Within PBEsol, Ru5Rh [Cm] is found to have a net moment of 0.00 μB/formula unit. Within r2SCAN, Co$_2$Ag$_2$Ir$_3$ [Cm] (remark: another spin order may be lower) is found to have a net moment per formula unit of 5.68 μB. Within r²SCAN+rVV10, BaHf$_2$Se$_4$ [C2/m] is found to have a magnetic moment per formula unit of 0.00 μB. Within r2SCAN, Na2RuBr6 [Fm-3m] (remark: another spin order may be lower) is found to have a net magnetisation of 2.00 μB per formula unit. Within r2SCAN, Mg$_4$TiIn [Amm2] (remark: another spin order may be lower) is found to have a magnetic moment per formula unit of 2.33 μB. Within r2SCAN, scandium tantalate (ScTaO$_4$) [Cmmm] is found to have a total spin moment per formula unit of 0.00 μB. Within r²SCAN+U, Ba7CaCr8F40 [P1] (remark: the magnetic order is undecided) is found to have a magnetic moment of 0.00 μB per formula unit. Within r2SCAN, LuRh [Pm-3m] is found to have a net moment m per formula unit of 0.00 μB. TaCrMoC$_3$ [P3m1] was studied in r2SCAN (remark: another spin order may be lower), where its total magnetic moment equals 2.21 μB/formula unit. Lu2Th(CN2)5 [Pmmm] was studied in r2SCAN, where its total spin moment per formula unit equals 0.00 μB. Within r²SCAN+D4, tungsten disulfide (WS$_2$) [P31m] is found to have a magnetic moment of 0.00 μB per formula unit. Within r2SCAN, Zr10Co9CuSn2Bi8 [P-4] is found to have a magnetic moment per formula unit of 0.00 μB. Within r²SCAN+U, CrBrCl [C2/c] is found to have a magnetic moment of 0.00 μB per formula unit. PbCu2O4 [I41/a] was studied in r2SCAN, where its magnetic moment equals 0.00 μB/formula unit. Within r²SCAN+rVV10, Sn$_3$NbTe$_5$ [P1] (remark: the magnetic order is undecided) is found to have a magnetic moment of 0.84 μB/formula unit. Within r²SCAN+rVV10, Hg3Au2Te4 [I-42m] is found to have a magnetic moment per formula unit of 0.00 μB. FePt2Ni [I4/mmm] was studied in r2SCAN, where its net moment m per formula unit equals 4.90 μB. Within PBE, Cs$_2$MnVBr$_6$ [Fm$\bar{3}$m] is found to have a magnetic moment of 0.00 μB per formula unit. TiGaO3 [R3c] was studied in PBE (remark: another spin order may be lower), where its total spin moment per formula unit equals 0.99 μB. Within r2SCAN, Ba$_4$ZnGa$_3$ [Pmm2] is found to have a net magnetic moment of 0.86 μB per formula unit. Rb2PtBr5 [I4/mmm] was studied in r2SCAN, where its total magnetic moment equals 0.00 μB/formula unit. Within r²SCAN+rVV10, Cd$_2$ZnSe$_3$ [Imm2] is found to have a total magnetic moment of 0.00 μB per formula unit. Ta$_6$NbVP$_8$ [Cmm2] was studied in r2SCAN, where its magnetic moment equals 0.00 μB per formula unit. SrAgO$_2$ [P4/mmm] was studied in r²SCANh, where its magnetic moment equals 0.00 μB/formula unit. Au$_4$MoTe$_4$ [P1] was studied in r²SCAN+rVV10, where its total spin moment equals 0.00 μB per formula unit. Within HLE17, MgV$_2$O$_5$ [Cmcm] (remark: other calculations of this phase find no net moment) is found to have a total spin moment of 2.0 μB per formula unit. Fe$_7$Co$_4$Mn$_3$ [P4/mmm] was studied in PBEsol (remark: another spin order may be lower), where its net moment per formula unit equals 28.55 μB. Within r2SCAN, Cd$_2$ZnTe$_2$Se [Imm2] is found to have a magnetic moment of 0.00 μB per formula unit. Within r2SCAN, HfNi$_3$Ge$_2$ [C2/m] (remark: the magnetic order is undecided) is found to have a net moment m per formula unit of 0.00 μB. La$_3$YI$_2$O$_{12}$Cl$_2$ [P2] was studied in r2SCAN, where its magnetic moment per formula unit equals 0.00 μB. Within r2SCAN, LaSc4O6 [Cmcm] is found to have a total magnetic moment of 0.00 μB/formula unit. SrAgTeF [P4/nmm] was studied in r2SCAN, where its net moment equals 0.00 μB/formula unit.